Crystal, Space group, Case, Method, Remark, Result, experimental value
C38H22, No. 14, at 2 GPa, LDA, -, m_h* (harmonic average over directions) 2.608 m₀, -
Ba2LaTaO6, No. 148, "-1.5% biaxial strain in the (11-20) plane, other dimensions held", GGA-PBEsol, "doubtful: the cells may differ in a second way, such as a distortion that only some of them made, so their differences needn't come from the stated change", m_h* (harmonic average over directions) 1.377 m₀; E(ε) − E(0) 6.652 meV per atom; mean in-plane stress σ_∥ (positive = tensile) -4.302 GPa, -
ordered In0.6Ga0.4P, No. 119, -, GGA-PBEsol, -, m_h* (harmonic average over directions) 0.151 m₀, -
ordered Ta0.5Nb0.5N, No. 44, -2% biaxial strain in the (001) plane, SCAN, -, m_h* (harmonic average over directions) 0.752 m₀, -
LiAgGa2Te4, No. 82, -, SG4, -, m_h* (harmonic average over directions) 0.254 m₀, -
RbMgZnBO3Br2, No. 146, -, r²SCAN, doubtful, m_h* (harmonic average over directions) 2.224 m₀, -
HAlTeO5, No. 15, -, r²SCAN, doubtful, m_h* (harmonic average over directions) 3.603 m₀, -
Cd3Zn2SeTe4, No. 119, -, LDA, -, m_h* (harmonic average over directions) 0.128 m₀, -
Cs2Ge2O3, No. 166, -, r²SCAN+rVV10, -, m_h* (harmonic average over directions) 0.282 m₀, -
Ba3ZrTi2O9, No. 38, -0.5% biaxial strain in the (001) plane, LAK, doubtful, m_h* (harmonic average over directions) 1.442 m₀, -
FrScTe2, No. 194, -, r²SCAN, -, m_h* (harmonic average over directions) 0.384 m₀, -
Sn4PbSeTe4, R3m, -, HSE12, doubtful, m_h* (harmonic average over directions) 0.409 m₀, -
RbPtO6I, No. 149, -, TM, doubtful, m_h* (harmonic average over directions) 6.027 m₀, -
Na2ScBiSe2S2, No. 10, "+1.5% biaxial strain in the (001) plane, other dimensions held", v2-sregTM, -, m_h* (harmonic average over directions) 0.443 m₀; median photon energy hν for optical transitions 4.304 eV, -
PbBi2S4, No. 63, -, GGA-PBEsol, doubtful, m_h* (harmonic average over directions) 0.470 m₀, -
ordered Ga0.8In0.2Sb, No. 44, -, LAK, -, m_h* (harmonic average over directions) 0.077 m₀, -
NaLiZnTe2, No. 156, -, TASK, -, m_h* (harmonic average over directions) 0.582 m₀, -
Cu2GaBS4, No. 82, -, HSE, -, m_h* (harmonic average over directions) 0.864 m₀; ΔH_mix relative to CuBS2 (I-42d) and CuGaS2 (I-42d) 8.686 meV per atom, -
Cs2NaAlBr3F3, No. 42, -, r²SCAN+D3(BJ), -, m_h* (harmonic average over directions) 1.017 m₀; maximum phonon frequency at Γ (simulation cell) 770.3 cm^-1, -
BaSiS3, No. 12, -, r²SCAN, -, m_h* (harmonic average over directions) 1.654 m₀, -
cadmium sulfide (CdS), No. 156, -, r²SCAN+rVV10, -, m_h* (harmonic average over directions) 0.368 m₀, CdS (P63mc): hole mass = 0.8 m_e (density-of-states)
Cd4MgZnSe5Te, No. 8, -, BLYP+D3(BJ), -, m_h* (harmonic average over directions) 0.274 m₀; ΔH_mix relative to Cd4Zn2Se5Te (Cm) and Cd4Mg2Se5Te (Cm) 8.330 meV per atom, -
Yb4As2O, I4/mmm, -, vdW-DF2, 4f levels left out, m_h* (harmonic average over directions) 0.245 m₀; median photon energy hν for optical transitions 3.668 eV, -
CrGaS3, No. 36, -, vdW-DF2, doubtful, m_h* (harmonic average over directions) 2.276 m₀, -